Calculated properties

Sr2PtH4 (space group I4/mmm) (+2% biaxial strain in the (001) plane, other dimensions held) was studied in r2SCAN, where its energy relative to the unstrained cell equals 3.868 meV/atom and its mean in-plane stress, positive in tension equals 2.024 GPa.
Within OFR2, Al3As2B2P3 (space group R3m) (+0.75% biaxial strain parallel to (0001)) is found to have an energy relative to the unstrained cell of 1.249 meV/atom and a mean in-plane stress, positive in tension of 1.451 GPa.
tetragonal perovskite potassium niobate ([110], [001] shear strain component = +1.8%) was studied in r2SCAN, where its energy relative to the unstrained cell equals -0.128 meV/atom and its shear stress equals 1.258 GPa.
CGeSi (space group P3m1) (uniaxial strain ∥ [0001]: -1%) was studied in MACE-MPA-0 (machine-learned potential), where its energy relative to the unstrained cell equals 0.585 meV/atom and its uniaxial stress, positive in tension equals -1.359 GPa.
L1₂-ordered AgPt3 (uniaxial strain ∥ [001]: +1.6%, transverse dimensions constant) was studied in PET-OMat-S (machine-learned potential), where its energy relative to the unstrained cell equals 3.004 meV/atom and its uniaxial stress, positive in tension equals 3.720 GPa.
Within MACE-MPA-0 (machine-learned potential), magnesium peroxide (space group Pa-3) (uniaxial strain ∥ [001]: -3%) is found to have an energy relative to the unstrained cell of 4.227 meV/atom and a uniaxial stress, positive in tension of -4.570 GPa.
AlInN4Sc2 (space group Pm) (uniaxial strain ∥ [010]: +2%, transverse dimensions constant) was studied in PBEsol, where its energy relative to the unstrained cell equals 4.010 meV/atom and its uniaxial stress, positive in tension equals 4.750 GPa.
Within PET-OMat-S (machine-learned potential), InPd2Sr (space group P63/mmc) (uniaxial strain ∥ [11-20]: +1%, transverse dimensions constant) is found to have an energy relative to the unstrained cell of 0.787 meV/atom and a uniaxial stress, positive in tension of 1.032 GPa.
Within r2SCAN, CdSSeZn (space group P63mc) (-2% biaxial strain parallel to (10-10)) is found to have an energy relative to the unstrained cell of 6.216 meV/atom and a mean in-plane stress, positive in tension of -1.952 GPa.
Within r2SCAN, ordered AlAs0.4Sb0.6 (space group I-4m2) (+2% biaxial strain parallel to (001)) is found to have an energy relative to the unstrained cell of 6.328 meV/atom and a mean in-plane stress, positive in tension of 1.853 GPa.
Within PBEsol, Cu4ZrS4 (space group I-42m) (+1.6% biaxial strain in the (110) plane, other dimensions held) is found to have an energy relative to the unstrained cell of 5.498 meV/atom and a mean in-plane stress, positive in tension of 2.962 GPa.
GeNi7 (space group P-6m2) (+3.6% biaxial strain parallel to (0001)) was studied in SevenNet-l3i5 (machine-learned potential), where its energy relative to the unstrained cell equals 28.06 meV/atom and its mean in-plane stress, positive in tension equals 10.39 GPa.
AuZn4Zr (space group P6/mmm) (under biaxial strain of +1.6% in the (11-20) plane, other dimensions fixed) was studied in PET-MAD-S 1.6 (machine-learned potential), where its energy relative to the unstrained cell equals 5.972 meV/atom and its mean in-plane stress, positive in tension equals 3.649 GPa.
Within MACE-MPA-0 (machine-learned potential), Cd2MgTe3 (space group Cmc21) (uniaxial strain ∥ [001]: -2.25%) is found to have an energy relative to the unstrained cell of 2.712 meV/atom and a uniaxial stress, positive in tension of -1.047 GPa.
PbSi6CGe6 (space group Cm) (+1% biaxial strain in the (001) plane) was studied in r2SCAN, where its energy relative to the unstrained cell equals 2.252 meV/atom and its mean in-plane stress, positive in tension equals 1.818 GPa.
Within PBEsol, chalcopyrite zinc tin phosphide (space group I-42d) (+3% biaxial strain parallel to (110)) is found to have an energy relative to the unstrained cell of 18.00 meV/atom and a mean in-plane stress, positive in tension of 4.261 GPa.
Within WC, Ba2CdF2Se2 (space group P-4m2) ([100], [001] shear strain component = +1.2%) is found to have an energy relative to the unstrained cell of 0.339 meV/atom and a shear stress of 0.377 GPa.
Within PET-OMat-S (machine-learned potential), MgHf2Ni9 (space group P4/mmm) (+2.4% biaxial strain in the (001) plane) is found to have an energy relative to the unstrained cell of 8.763 meV/atom and a mean in-plane stress, positive in tension of 4.466 GPa.
Within SevenNet-0 (machine-learned potential), AlCdN3Si (space group P21) (-1.5% biaxial strain parallel to (100)) is found to have an energy relative to the unstrained cell of 5.377 meV/atom and a mean in-plane stress, positive in tension of -4.971 GPa.
Within SG4, Sr3CaSe8 (space group P2) (+2.4% uniaxial strain along [001]) is found to have an energy relative to the unstrained cell of 1.044 meV/atom and a uniaxial stress, positive in tension of 0.525 GPa.
Within LDA, rock salt barium oxide (space group Fm-3m) (+2.4% biaxial strain parallel to (001)) is found to have an energy relative to the unstrained cell of 10.94 meV/atom and a mean in-plane stress, positive in tension of 3.525 GPa.
rock salt zinc oxide (space group Fm-3m) (uniaxial strain ∥ [001]: -0.75%) was studied in PET-MAD-S 1.6 (machine-learned potential), where its energy relative to the unstrained cell equals 0.226 meV/atom and its uniaxial stress, positive in tension equals -1.062 GPa.
Within PET-MAD-S 1.6 (machine-learned potential), Be4CdS3Te2 (space group Imm2) ([001], [100] shear strain component = +2.25%) is found to have an energy relative to the unstrained cell of 1.550 meV/atom and a shear stress of 1.106 GPa.
Bi2CaO6 (space group P-31m) (-1% biaxial strain parallel to (0001)) was studied in r2SCAN, where its energy relative to the unstrained cell equals 2.247 meV/atom and its mean in-plane stress, positive in tension equals -2.458 GPa.